Simulation summary

Task: estimate the HSE06 hybrid DFT result for Ni<sub>3</sub>PtSr<sub>2</sub> (R-3m).
Answer: cell volume V (hexagonal axes) 315.9 Å³, number of atoms in the cell 18 and volume per atom 17.55 Å³

Task: estimate the PET-MAD-S 1.6 (machine-learned potential) result for LaGeAl<sub>3</sub> (I4mm).
Answer: cell volume V (Z = 2) 205.2 Å³ and volume per atom 20.52 Å³

Task: estimate the GGA-PBE result for CuCdS<sub>2</sub> (R3m).
Answer: cell volume V (hexagonal axes) 258.6 Å³, number of formula units Z 3 and volume per atom 21.55 Å³

Q: What does r2SCAN meta-GGA give for MnTi<sub>2</sub>Zr (Immm)?
A: The cell volume V is 133.9 Å³, the number of atoms in the cell is 8 and the volume per atom is 16.74 Å³.

Q: What does GGA-PBE give for Pb<sub>2</sub>CGe (R3m)?
A: The cell volume V (hexagonal axes, Z = 3) is 311.0 Å³ and the volume per atom is 25.92 Å³.

Task: estimate the r²SCAN+D3(BJ) result for SiSe (Imma).
Answer: cell volume V 209.3 Å³, number of atoms in the cell 8 and volume per atom 26.17 Å³

Q: What does mBEEF give for AuLiH<sub>2</sub> (R-3m)?
A: The cell volume V (hexagonal axes, 12 atoms) is 127.4 Å³.

Q: What does r2SCAN meta-GGA give for Cd<sub>5</sub>Mg<sub>2</sub>CaLi<sub>2</sub> (P4/mmm)?
A: The cell volume V (10 atoms) is 210.6 Å³.

Q: What does PET-OMAD-S (machine-learned potential) give for InAl<sub>3</sub>Ga<sub>4</sub>As<sub>6</sub>P<sub>2</sub> (Cm)?
A: The cell volume V is 728.9 Å³ and the number of formula units Z is 2.

Q: What does rVV10 give for CuC<sub>2</sub>As<sub>3</sub> (Cmcm)?
A: The cell volume V (24 atoms) is 403.0 Å³.

Task: estimate the GFN1-xTB (tight binding) result for Ge<sub>5</sub>Si<sub>3</sub> (P3m1).
Answer: cell volume V (8 atoms) 187.4 Å³

Q: What does GGA-PBEsol give for SnFe<sub>6</sub>Si (P4/mmm)?
A: The cell volume V is 94.99 Å³, the number of formula units Z is 1 and the volume per atom is 11.87 Å³.

Q: What does r2SCAN meta-GGA give for Al<sub>5</sub>P<sub>3</sub>Se<sub>3</sub> (Pmm2)?
A: The cell volume V is 248.0 Å³, the number of formula units Z is 1 and the volume per atom is 22.55 Å³.

Task: estimate the HSE06 hybrid DFT result for AuNiCo<sub>4</sub> (P4/mmm).
Answer: cell volume V (6 atoms) 76.71 Å³ and volume per atom 12.78 Å³

Task: estimate the r2SCAN meta-GGA result for Nb<sub>4</sub>RbO<sub>10</sub> (C2/m).
Answer: cell volume V (60 atoms) 1112 Å³

Q: What does DFT-LDA give for InCsS<sub>2</sub> (R-3m)?
A: The cell volume V (hexagonal axes) is 304.3 Å³ and the number of formula units Z is 3.

Q: What does GGA-PBE give for PbTl<sub>4</sub>I<sub>6</sub> (Pbam)?
A: The cell volume V (22 atoms) is 938.4 Å³.

Q: What does GGA-PBEsol give for Nb<sub>2</sub>RuSr<sub>2</sub>KO<sub>9</sub> (P2/m)?
A: The cell volume V is 375.6 Å³ and the number of formula units Z is 2.

Q: What does GGA-PBEsol give for Ru6CuRhAl16 (C2/m)?
A: The cell volume V (48 atoms) is 663.2 Å³.

Q: What does PET-OMAD-S (machine-learned potential) give for MoV<sub>2</sub>S<sub>6</sub> (P4<sub>2</sub>/mnm)?
A: The cell volume V is 304.3 Å³ and the number of atoms in the cell is 18.

Task: estimate the r2SCAN meta-GGA result for M-type TaGdO<sub>4</sub> (C2/c).
Answer: cell volume V (24 atoms) 303.4 Å³

Q: What does r2SCAN meta-GGA give for Zr3InC2Bi (P2/m)?
A: The cell volume V (Z = 2) is 257.9 Å³.

Q: What does r2SCAN meta-GGA give for NbRbSeS<sub>2</sub> (Cmc2<sub>1</sub>)?
A: The cell volume V is 555.4 Å³ and the number of formula units Z is 4.

Q: What does GGA-PBEsol give for NiAs-type ScTe (P63/mmc)?
A: The cell volume V is 98.21 Å³ and the number of formula units Z is 2.

Task: estimate the r2SCAN meta-GGA result for VBiO<sub>4</sub> (R3m).
Answer: cell volume V (hexagonal axes) 277.7 Å³, number of formula units Z 3 and volume per atom 15.43 Å³

Task: estimate the r²SCAN+rVV10 result for Ni<sub>2</sub>AsPo<sub>2</sub> (P6<sub>3</sub>/mmc).
Answer: cell volume V (Z = 2) 213.1 Å³ and volume per atom 21.31 Å³

Task: estimate the r2SCAN meta-GGA result for Al<sub>2</sub>Zn<sub>2</sub>S<sub>5</sub> (I-4m2).
Answer: cell volume V (18 atoms) 384.3 Å³

Task: estimate the TM result for Hf4GaPb (I422).
Answer: cell volume V 250.8 Å³ and number of atoms in the cell 12

Q: What does r²SCAN+rVV10 give for La<sub>5</sub>P<sub>4</sub>Se (Immm)?
A: The cell volume V is 554.2 Å³ and the number of atoms in the cell is 20.

Q: What does HSE06 hybrid DFT give for zircon-type CeSiO<sub>4</sub>?
A: The cell volume V is 300.1 Å³ and the number of atoms in the cell is 24.

Task: estimate the SG4 result for Sn7S2Se2Te3 (R-3m).
Answer: cell volume V (hexagonal axes) 1133 Å³ and number of formula units Z 3

Q: What does optB88-vdW give for MgCaRb<sub>2</sub>Sb<sub>2</sub> (P-4m2)?
A: The cell volume V (6 atoms) is 221.9 Å³ and the volume per atom is 36.99 Å³.